Computed values

monoclinic SmDy2ErN4 (space group P2/m) / DFT (r2SCAN) (remark: 4f levels left out) / calculated bandgap energy 0.31 eV
CrB (chromium monoboride), (100)-oriented film, about 9 Å thick / hybrid DFT (HSE06) / calculated bandgap energy 0.00 eV
tetragonal CaMgLa2Ga8 (space group P-4m2), 1 + 1 superlattice / DFT (r2SCAN) / calculated bandgap energy 0.00 eV
LaPd0.25Ti0.75O3 (space group Pnma), substitutionally disordered alloy / hybrid DFT (HSE06) (remark: The cell didn't keep the structure that is given, since its atoms moved up to 1.2 Å from their sites, so its values are those of a distorted form) / calculated bandgap energy 1.58 eV
NbGaCl6 (space group R-3) / DD-RSH-CAM / calculated bandgap energy 2.46 eV
elpasolite Cs2KEuF6 / hybrid DFT (HSE06) / calculated bandgap energy 5.30 eV
monoclinic Ca4Pd4ZnAg (space group C2/m) / DFT-LDA / calculated bandgap energy 0.00 eV
hexagonal YPt3 (space group P63/mmc) / DFT (r2SCAN) / calculated bandgap energy 0.00 eV